DFT results

crystal  symmetry  functional  result
tetragonal BrCl4IK2S  I4  r2SCAN+D3(BJ)-ATM+SOC  conventional cell volume 513.9 Å³; number of atoms in the cell 18
CaCdTi2O6  Pm  r2SCANh  unit cell volume (20 atoms) 220.0 Å³
Li6Ag4Cd2In7AsS20  I-4  r2SCAN+rVV10  cell volume V (Z = 2) 1836 Å³; volume per atom 22.95 Å³
hexagonal PdSn  P63/mmc  DFT-r2SCAN  cell volume V 80.44 Å³; number of formula units Z 2
monoclinic FeGeNbScSi  Cm  r2SCAN+rVV10  cell volume 309.5 Å³; number of formula units Z 4; volume per atom 15.48 Å³
monoclinic C13H12N4O4  P21  r2SCAN+rVV10  unit cell volume (66 atoms) 609.2 Å³
tetragonal As4CrIr3La2  P-4m2  DFT-r2SCAN  unit cell volume (Z = 1) 189.9 Å³
Fe2P-type Pd2Si  -  DFT-PBEsol  unit cell volume 125.5 Å³; number of formula units Z 3
hexagonal Ba3Bi2Pd2S  P63/mmc  DFT-PBEsol  unit-cell volume (16 atoms) 496.5 Å³
BeF2  Fd-3m  r2SCAN+rVV10  cell volume (Z = 8) 360.0 Å³
rhombohedral C2HfZr  R3m  DFT-PBE  conventional cell volume (hexagonal axes) 195.0 Å³; number of atoms in the cell 12
tetragonal Al2Ba3Nb2O12Sr  I4mm  SevenNet-l3i5 (machine-learned potential)  cell volume V 526.8 Å³; number of formula units Z 2
TiVNi  I4mm  vdW-DF3-opt2  unit cell volume 79.22 Å³; number of formula units Z 2
hexagonal AlBiRu3Y  P-6m2  PET-OMat-S (machine-learned potential)  cell volume V 114.9 Å³; number of formula units Z 1
Na3MgIn3Cl8  R-3m  r2SCAN+rVV10  volume of the conventional unit cell (hexagonal axes, Z = 3) 1206 Å³
tetragonal AlMoNbTi  P4mm  DFT-r2SCAN  volume of the unit cell (4 atoms) 65.63 Å³
orthorhombic MoNTi  Imma  DFT-PBEsol  cell volume V 141.4 Å³; number of atoms in the cell 12; volume per atom 11.78 Å³
monoclinic BiF6Mg  C2/m  DFT (LDA)  conventional cell volume 197.9 Å³; number of formula units Z 2
tetragonal GeIr4La2Si3  P-4m2  DFT-r2SCAN  unit cell volume 178.7 Å³; number of formula units Z 1
tetragonal AgAuTi4  P4/mmm  vdW-DF3-opt1  unit cell volume 100.0 Å³; number of atoms in the cell 6; volume per atom 16.67 Å³
tetragonal Al2As4HgSi  P-42m  r2SCAN+rVV10  unit cell volume (8 atoms) 185.7 Å³; volume per atom 23.21 Å³
orthorhombic HfSnTe4  Cmc21  vdW-DF3-opt2  cell volume V (24 atoms) 747.1 Å³
trigonal C8Si7Ta  P3m1  DFT-r2SCAN  cell volume (Z = 1) 173.0 Å³
monoclinic Al2N5Sc2Y  C2/m  PET-OMat-S (machine-learned potential)  cell volume (20 atoms) 220.7 Å³; volume per atom 11.04 Å³
cubic Au  Fm-3m  SevenNet-l3i5 (machine-learned potential)  cell volume (4 atoms) 72.52 Å³; volume per atom 18.13 Å³
monoclinic C34H16  P21/c  r2SCAN+rVV10  unit cell volume (Z = 2) 895.0 Å³
tetragonal GaMg2NaO4  I-42m  DFT-r2SCAN  cell volume (16 atoms) 197.1 Å³
monoclinic As4Ba2La2Ni  P21/m  DFT-r2SCAN  unit cell volume (Z = 2) 540.9 Å³
fluorite-type NbH2  Fm-3m  MACE-MPA-0 (machine-learned potential)  conventional cell volume (Z = 4) 94.37 Å³; volume per atom 7.864 Å³
FeSi-type OsSi  P213  r2SCAN+rVV10  volume of the unit cell 106.9 Å³; number of formula units Z 4
tetragonal Mn5Sn3Zr2  I4/mmm  DFT-r2SCAN  volume of the unit cell 381.4 Å³; number of atoms in the cell 20
orthorhombic Cs2GeMg  Cmcm  DFT-r2SCAN  cell volume V (16 atoms) 684.2 Å³; volume per atom 42.76 Å³